Calculated properties

Calculations on CsHI4 (space group P-1) with r²SCAN+rVV10 yield a computed band gap of 1.7 eV.
With HSE06, we obtain for InVO4 (space group Cmcm) a computed band gap of 4.8 eV.
Calculations on Rb2IrBr2F4 (space group I4/mmm) with HSE06 yield a computed band gap of 1.9 eV.
Calculations on Ge4Te2SeS (space group Fmm2) with HSE06 yield a computed band gap of 0.2 eV.
With HSE06, we obtain for Ba2ScAlO5 (space group P63/mmc) a computed band gap of 3.7 eV.
Calculations on LiCaPaF8 (space group I-4) with HSE06 yield a computed band gap of 6.5 eV.
With HSE06, we obtain for Gd2P3N7 (space group P-421m) a computed band gap of 4.4 eV.
Calculations on TaMoSi2C4 (space group P3m1) (P3m1 configuration, 10% heteroatomic pairs) with OFR2 yield a computed band gap of 0.0 eV.
As measured, ZnO0.5S0.5 (alloy) has a band gap of 2.6 eV (films by pulsed laser deposition and ALD). With HSEsol, we obtain for Zn2OS (space group Pna21) a computed band gap of 2.9 eV.
With HSE06, we obtain for FeCoB (space group Pmma) a computed band gap of 0.0 eV.
With HSE06, we obtain for Na3InS3 (space group C2/c) a computed band gap of 3.4 eV.
With r2SCAN, we obtain for Zn3InGaN4 (space group Pm) a computed band gap of 0.0 eV.